First-principles data

perturbation theory (r²SCAN+U) gives Ba2ZnMoO6 (Fm-3m) (temperature: 900, bands: hse06, carriers: electrons, doping: 19) an electronic dielectric constant supplied to AMSET of 4.9.
perturbation theory (r²SCAN) gives wurtsalt ZnZrN2 (P3m1) an electronic dielectric constant supplied to AMSET of 7.9.
perturbation theory (r²SCAN) gives LiMoO2 (P-1) an electronic dielectric constant supplied to AMSET of 9.2.
perturbation theory (r²SCAN) predicts that Li2SnSeS2 (Cmc2_1) has an electronic dielectric constant supplied to AMSET of 4.7.